Calculated properties

Nb₅Ti (space group Cmmm) was studied in r2SCAN, where its width of the hyperbolic range of photon energy equals 0.00 eV, its chroma C* equals 2, its lightness L* equals 77.8, its redness a* equals 2, its yellowness b* equals -1 and its least plasma energy over polarisations equals 5.89 eV.
Within r²SCAN+rVV10, Sc2N (space group Fd-3m) is found to have a width of the hyperbolic range of photon energy of 0.00 eV, a chroma C* of 23, a lightness L* of 72, a redness a* of -8, a yellowness b* of 21 and a least plasma energy over polarisations of 3.04 eV.